We ran GGA-PBEsol on Pd<sub>5</sub>PtGe<sub>3</sub> (space group Amm2, no. 38) and found that its volume of the conventional unit cell (18 atoms) is 267.2 Å³.
We ran r²SCAN on In4GeSb2Se (space group I-42m) and found that its volume of the conventional unit cell is 519.4 Å³ and its number of atoms in the cell is 16.
We ran MS1 on InGaS<sub>2</sub> (space group I4/mcm, no. 140) and found that its volume of the conventional unit cell is 381.7 Å³, its number of formula units Z is 4 and its volume per atom is 23.86 Å³.
We ran GFN1-xTB (tight binding) on Nb2WMoS8 (space group P3m1) (remark: doubtful: it relaxed to a cell whose proportions differ from the given one's by over 8%) and found that its volume of the conventional unit cell is 201.7 Å³, its number of formula units Z is 1 and its volume per atom is 16.81 Å³.
When CrAl<sub>8</sub> (space group I4/mmm, no. 139) is calculated with r²SCAN (remark: doubtful), the volume of the conventional unit cell (18 atoms) is 280.5 Å³.
We ran r²SCAN on Au<sub>6</sub>Zn (space group R-3m, no. 166) and found that its volume of the conventional unit cell (hexagonal axes, Z = 3) is 359.9 Å³.
When Co<sub>2</sub>Ag<sub>3</sub>Al<sub>3</sub> (space group P4/mmm, no. 123) is calculated with GGA-PBEsol, the volume of the conventional unit cell is 112.1 Å³, the number of atoms in the cell is 8 and the volume per atom is 14.02 Å³.
We ran r²SCAN on Fe<sub>3</sub>GaGe<sub>2</sub> (space group P6/mmm, no. 191) and found that its volume of the conventional unit cell (Z = 1) is 87.18 Å³.
We ran r²SCAN on Ta<sub>3</sub>Co<sub>2</sub>Si (space group Fd-3m, no. 227) and found that its volume of the conventional unit cell (Z = 16) is 1365 Å³.
When BaPdHgGa (space group R3m, no. 160) is calculated with r2SCAN+SOC, the volume of the conventional unit cell (hexagonal axes) is 311.9 Å³ and the number of formula units Z is 3.
When SiTa (space group I-4m2, no. 119) is calculated with GGA-PBE, the volume of the conventional unit cell is 67.69 Å³ and the number of formula units Z is 2.
We ran r2SCAN+U on ZnPtCrO<sub>3</sub> (space group R-3m, no. 166) and found that its volume of the conventional unit cell (hexagonal axes) is 412.2 Å³, its number of formula units Z is 6 and its volume per atom is 11.45 Å³.
When rock salt HfN is calculated with r2SCAN+rVV10, the volume of the conventional unit cell is 92.00 Å³, the number of formula units Z is 4 and the volume per atom is 11.50 Å³.
We ran HSE on NbRu<sub>5</sub>Si<sub>4</sub> (space group P4/mmm, no. 123) and found that its volume of the conventional unit cell is 128.2 Å³ and its number of atoms in the cell is 10.
When Ag is calculated with GGA-PBE, the volume of the conventional unit cell (4 atoms) is 71.27 Å³.
When Ca<sub>16</sub>FeSi<sub>7</sub>O<sub>32</sub> (space group P1, no. 1) is calculated with r2SCAN0, the volume of the conventional unit cell is 683.8 Å³ and the number of atoms in the cell is 56.
When AlB<sub>4</sub>N<sub>5</sub> (space group Imm2, no. 44) is calculated with GGA-PBEsol, the volume of the conventional unit cell is 133.7 Å³ and the number of atoms in the cell is 20.
We ran r2SCAN+rVV10 on Nd3SbTe2 (space group Immm) and found that its volume of the conventional unit cell is 383.3 Å³, its number of formula units Z is 2 and its volume per atom is 31.94 Å³.
When CdAlAsTe (space group R3m, no. 160) is calculated with GGA-PBEsol, the volume of the conventional unit cell (hexagonal axes, Z = 3) is 334.7 Å³ and the volume per atom is 27.89 Å³.
When Ru2AgCu3 (space group Pm) is calculated with PET-OMat-S (machine-learned potential), the volume of the conventional unit cell is 82.53 Å³ and the number of formula units Z is 1.
When IrCo<sub>4</sub>Al<sub>5</sub> (space group P4/mmm, no. 123) is calculated with MACE-MPA-0 (machine-learned potential), the volume of the conventional unit cell (Z = 1) is 120.5 Å³.
When Mn<sub>2</sub>Fe<sub>2</sub>Pd<sub>3</sub> (space group Imm2, no. 44) is calculated with GGA-PBEsol (remark: doubtful), the volume of the conventional unit cell is 177.6 Å³ and the number of atoms in the cell is 14.
When TiMo<sub>5</sub>Sb<sub>2</sub> (space group P-4m2, no. 115) is calculated with r2SCAN+SOC, the volume of the conventional unit cell (Z = 1) is 131.8 Å³.
We ran WC on Ti<sub>4</sub>ZnCoN<sub>2</sub> (space group Amm2, no. 38) and found that its volume of the conventional unit cell is 188.8 Å³ and its number of atoms in the cell is 16.
We ran PET-OMat-S (machine-learned potential) on Pd<sub>6</sub>ZnSi (space group I4/mmm, no. 139) and found that its volume of the conventional unit cell is 234.4 Å³ and its number of formula units Z is 2.
We ran GGA-PBEsol on LiInPI (space group R3m) and found that its volume of the conventional unit cell (hexagonal axes, 12 atoms) is 292.5 Å³.
We ran r2SCAN+U on Mn<sub>2</sub>TiO<sub>6</sub> (space group Pnc2, no. 30) and found that its volume of the conventional unit cell is 343.1 Å³ and its number of formula units Z is 4.
When Sc<sub>8</sub>SnBi<sub>3</sub> (space group I4mm, no. 107) is calculated with r²SCAN, the volume of the conventional unit cell is 584.6 Å³ and the number of atoms in the cell is 24.
We ran r²SCAN on Ba<sub>2</sub>PdOsO<sub>6</sub> (space group C2/m, no. 12) and found that its volume of the conventional unit cell is 294.8 Å³ and its number of atoms in the cell is 20.
We ran PET-OMat-S (machine-learned potential) on MgZnHg<sub>4</sub>S<sub>2</sub>Se<sub>4</sub> (space group Cm, no. 8) and found that its volume of the conventional unit cell (Z = 2) is 658.6 Å³.
We ran r²SCAN on K3SbO4 (space group P2/c) and found that its volume of the conventional unit cell is 259.2 Å³, its number of formula units Z is 2 and its volume per atom is 16.20 Å³.
When MnFe<sub>3</sub>Al<sub>2</sub> (space group P-3m1, no. 164) is calculated with r²SCAN, the volume of the conventional unit cell is 150.2 Å³, the number of formula units Z is 2 and the volume per atom is 12.52 Å³.